Zr10Si3Sb3 (space group P-62m)
functional: r2SCAN meta-GGA
unit cell volume: 334.1 Å³
number of atoms in the cell: 16

PdNi8CuSn2 (space group P3m1, no. 156)
functional: r2SCAN meta-GGA
unit cell volume (12 atoms): 148.9 Å³

Y4GaTe3 (space group I-43m)
functional: r2SCAN meta-GGA
unit cell volume (64 atoms): 1850 Å³

Ti5NbIr6 (space group Immm, no. 71)
functional: PET-OMAD-S (machine-learned potential)
unit cell volume: 353.4 Å³
number of formula units Z: 2

Cd5HgSe4Te2 (space group P3m1, no. 156)
functional: r2SCAN meta-GGA
unit cell volume: 372.5 Å³
number of formula units Z: 1

Mg2CdTeSe2 (space group P3m1, no. 156)
functional: r²SCAN+rVV10
unit cell volume: 174.8 Å³
number of formula units Z: 1

BiCu3O2(SeO3)2Cl francisite
functional: r²SCANh
unit cell volume: 442.5 Å³
number of formula units Z: 2

FeIBrF (space group P-4m2, no. 115)
functional: r²SCAN+rVV10
unit cell volume: 194.6 Å³
number of formula units Z: 2
volume per atom: 24.32 Å³